First-principles data

A free-standing 2D crystal of ScAlCl6 was studied in PBEsol, where its electron effective mass equals 1.70 electron masses.
C7H5IO2 in P21, no. 4 (3 GPa) was studied in r²SCAN+rVV10+SOC (remark: doubtful), where its electron effective mass equals 2.05 electron masses.
Cu4Zr2Se3S3 in Cm, no. 8 was studied in HISS, where its electron effective mass equals 0.73 electron masses.
Tl3Pb2TaS6 in C2/m was studied in r²SCAN+rVV10, where its electron effective mass equals 1.30 electron masses.